We ran r²SCAN on intermetallic Sc3ZrCu4 (P4/mmm, #123) and found that its mean field temperature is 252 K, its Curie Weiss temperature is 252 K and its magnon bandwidth is 323 meV.

When Sc2C(10-10) deposited on cubic TaN(100) is calculated with r2SCAN+rVV10, the work of separation is 3.15 J/m², the shortest distance across is 2.09 Å and the contact potential is -0.181 eV.

When Ba2Au4ZnSn3 (P-4m2) is calculated with r²SCAN, the width of hyperbolic range is 0.00 eV and the mean interband ε2 from 800 to 2500 nm is 26.

We ran r2SCAN+U on Cu4Mg2V6O21 (copper magnesium vanadium oxide) (P1, #1) and found that its mean Bader charge (Cu) is 1.32 e, its mean Bader charge (Mg) is 1.77 e, its mean Bader charge (V) is 2.32 e and its mean Bader charge (O) is -1.08 e.

We ran r2SCAN+rVV10 with HSE06 band edges on R-3m Sb(0001) on P-3m1 MgI2(0001) (remark: this method failed a lab check: a barrier's change between two metals on one substrate) and found that its electron barrier is 1.23 eV and its hole barrier is 2.91 eV.

When double perovskite CeNaCs2Cl6 is calculated with r2SCAN+U, the shear modulus is 10.9 GPa, the Young's modulus is 27.7 GPa, the Poisson ratio is 0.27, the density is 3.23 g/cm³, the hydrostatic bulk modulus is 20.2 GPa and the universal anisotropy index is 0.50.

When V6AuSb (vanadium gold antimonide) (Pm-3, #200) is calculated with r²SCAN, the absorption of a small sphere in water (400 to 700 nm) is 11 μm²/μm³ and the absorption of a small sphere in water (700 to 1350 nm) is 3.3 μm²/μm³.

When F_{O} in C7H7LiO4 (P21/c, #14) (4e (0.07, 0.14, 0.79)) is calculated with r2SCAN+rVV10 with HSE06 band edges, the transition level above valence band (+1/-1) is 2.67 eV and the transition level below conduction band (+1/-1) is 1.60 eV.

We ran r2SCAN+D3(BJ) on Bi_{Ti} (site 2 of 2) in TaTi2SnSe8 (tantalum titanium tin selenide) (P3m1, #156) (doped with 16.7% bismuth) and found that its lattice constant a is 3.656 Å, its lattice constant c is 24.54 Å, its mean distance from the doped site to its 6 nearest neighbours is 2.836 Å and its change in volume per atom is 2.779 %.

We ran HSE06 on H_{i} in O63.64La18.18Hf18.18 glass (site-averaged, EF at the VBM, chemical potential referenced to molecular H2) (remark: this method failed its lab check; a learned potential made the glass) and found that its formation energy (charge +1) is -3.17 eV and its formation energy (charge -1) is 4.05 eV.

When V_{Cd} in Cd2GeSiP4 (I-4, #82) (Wyckoff 2c, x = 0, y = 0.5, z = 0.25) is calculated with DD-RSH-CAM (remark: further charges may be stable), the transition level above valence band (+4/+2) is 0.12 eV, the transition level below conduction band (+4/+2) is 1.97 eV, the transition level above valence band (+2/-1) is 0.39 eV, the transition level below conduction band (+2/-1) is 1.70 eV, the transition level above valence band (-1/-2) is 0.60 eV and the transition level below conduction band (-1/-2) is 1.49 eV.

When intermetallic Co4Zn3 (I4/mmm, #139) is calculated with r²SCAN, the elastic constant (C11) is 244 GPa, the elastic constant (C12) is 72.9 GPa, the elastic constant (C13) is 140 GPa, the elastic constant (C33) is 159 GPa, the elastic constant (C44) is 106 GPa and the elastic constant (C66) is 67.8 GPa.

We ran r²SCAN on Li3AlAs2 (Ibam) and found that its energy above hull is 0.0 meV/atom, its cohesive energy is 3.11 eV/atom and its density is 3.07 g/cm³. Measurements on Li3AlAs2 (orthorhombic CaF2 superstructure, Ibca) find a density of 2.99 g/cm³ (pycnometry).

We ran r²SCAN on Bi2FeO6 (bismuth iron oxide) (P42/mnm, #136) and found that its volume is 13.0 Å³ per atom.

We ran r2SCAN+rVV10 on paired Nb-on-Ni and Ni-on-Nb antisites in NbNiTe5 (niobium nickel telluride) (Cmcm, #63) (charge: 0) and found that its energy to exchange two nearby atoms is 2.45 eV.

We ran LDA on Hf2TiC3 (hafnium titanium carbide) (I4/mmm, #139) (lattice parameters set to Ta2TiC3 values) and found that its density of states within about 0.2 eV of the Fermi level is 0.132 states/eV per atom.

We ran r²SCAN on Sc6GaS4 (Cmcm) and found that its colour CIELAB (L*) is 76, its colour CIELAB (a*) is 1, its colour CIELAB (b*) is 17 and its colour CIELAB (C*) is 17.

When Be2Zn2Se3Te (R3m) is calculated with PBEsol, the lowest optical phonon at the zone centre (negative if imaginary) is 37.94 cm⁻¹.

We ran r2SCAN+rVV10 on In2FeSe3S (P-1, #2) and found that its formation energy is -0.62 eV per atom.

When Ba2P6O17 (P21, #4) is calculated with r²SCAN, the electron density of states mass is 0.53 m_e, the effective density of conduction states at 300 K is 9.6e+18 per cm³, the distance to the next conduction band is 0.70 eV, the hole mass is 41 m_e, the hole density of states mass is 15 m_e and the effective density of valence states at 300 K is 1.5e+21 per cm³.

When MgCa2Ge2O7 (P-421m, #113) is calculated with r²SCAN, the electrons per atom (filled shells, Ge 4s) is 0.5, the band centre from the valence band top (filled shells, Ge 4s) is -6.14 eV, the electrons per atom (filled shells, Ge 4p) is 1.0, the band centre from the valence band top (filled shells, Ge 4p) is -3.23 eV, the electrons per atom (filled shells, O 2p) is 5.2 and the band centre from the valence band top (filled shells, O 2p) is -1.57 eV.

We ran r2SCAN+U+rVV10 on PaTiBr6 (C2/m) and found that its energy above hull is 27 meV/atom, its density is 4.93 g/cm³ and its formation energy with spin-orbit coupling is -1.571 eV/atom.

We ran r²SCAN on Sr4Ca5Mg2 (P2/m) and found that its cohesive energy is 1.86 eV/atom and its density is 2.04 g/cm³.

When NpSe2S (P21/m, #11) is calculated with r2SCAN+rVV10, the hole density of states mass is 0.64 m_e, the effective density of valence states at 300 K is 1.3e+19 per cm³ and the distance to the next valence band of its spin is 0.52 eV.

We ran PBEsol+DMFT on RuPtGe2Si2 (R-3m) and found that its largest lasting moment of a d shell in the paramagnet is 0.072 μB, its largest instantaneous moment of a d shell is 1.393 μB and its mass enhancement of the quasiparticles is 1.050.

When TlLaI (thallium lanthanum iodide) (R-3m, #166) is calculated with r2SCAN+rVV10 shifted to the HSE06 gap, the refractive index at 589 nm (across c) is 3.93 and the refractive index at 589 nm (along c) is 3.60.

When V_{Cr} (q = 0) in 4H-CrBaO3 (40 atoms/cell) is calculated with r²SCAN (remark: not the ground state), the density of states within about 0.4 eV of the Fermi level is 0.346 states/eV per atom, the spin polarisation near the Fermi level is 99.42 %, the net spin moment of the cell is 10 μB and the largest spin moment on one atom is 1.998 μB.

When BaFe2Se4O12 (P2/c, #13) is calculated with r2SCAN+U, the mean on site force constant (Ba) is 71 N/m, the mean on site force constant (Fe) is 235 N/m, the mean on site force constant (Se) is 537 N/m and the mean on site force constant (O) is 226 N/m.

When Na3AlSb2 (sodium aluminum antimonide) (Ibam, #72) is calculated with r2SCAN+rVV10, the energy above hull is 0.0 meV/atom, the cohesive energy is 2.61 eV/atom, the density is 3.41 g/cm³ and the formation energy with spin-orbit coupling is -0.491 eV/atom.

We ran r2SCAN+rVV10 on the (40-1) surface of Mn2TaSe6 (C2/m) (ending in Se (out of MnSe) over Mn (out of MnSe) and Se) and found that its outer atoms move out from slab middle (Se) is -0.08 Å.

When the (10-10) facet of intermetallic MoNi2 (P6/mmm, #191) (film thickness 10.5 Å) is calculated with GAM (remark: doubtful: it includes the strain energy of another functional's geometry), the surface energy is 2.75 J/m².

When intermetallic VFe4Ga3 (Fmmm, #69) is calculated with r²SCAN, the mean Bader charge (V) is 0.89 e, the mean Bader charge (Fe) is -0.17 e and the mean Bader charge (Ga) is -0.07 e.